## BeMg3STe3 (space group R3m, rhombohedral)
GGA-PBEsol results
compression modulus: 46 GPa